V₃Te₂ in I4/mmm, no. 139 by r2SCAN meta-GGA -> formation energy from the elements -0.26 eV atom⁻¹
Sc₂Pd₃Au₄ in C2/m, no. 12 by r2SCAN meta-GGA -> formation energy from the elements -0.71 eV atom⁻¹
KB₃N₂H₁₂ in Cmcm, no. 63 by r2SCAN meta-GGA -> formation energy from the elements -0.39 eV atom⁻¹
PdVS2 in P-6m2 by r2SCAN meta-GGA -> formation energy from the elements -0.82 eV atom⁻¹
Hf₂ZrIn₃ in Cmmm, no. 65 by HSE06 hybrid DFT (remark: doubtful: it includes the strain energy of another functional's geometry) -> formation energy from the elements -0.30 eV atom⁻¹
CoAlNO in Pmc2₁, no. 26 by r2SCAN meta-GGA (remark: not the ground state) -> formation energy from the elements -1.46 eV atom⁻¹
Sc3CoPd in Fmmm by r2SCAN meta-GGA -> formation energy from the elements -0.42 eV atom⁻¹
CaCdSi in P6₃/mmc, no. 194 by r2SCAN meta-GGA -> formation energy from the elements -0.40 eV atom⁻¹